Simulation summary

Ca-Pt-Ga compound CaPt4Ga2 (#136) by r2SCAN -> unit-cell volume (Z = 2) 240.8 Å³
lanthanum bismuth oxide La4Bi2O9 (#1) by HSE06 -> unit cell volume (Z = 1) 298.5 Å³, volume per atom 19.90 Å³
PbHgS2 (P3m1) by PBEsol -> conventional cell volume 234.7 Å³, number of formula units Z 2, volume per atom 29.34 Å³
nickel gallium sulfide Ni2GaS3 (#9) by r2SCAN -> cell volume (Z = 4) 424.8 Å³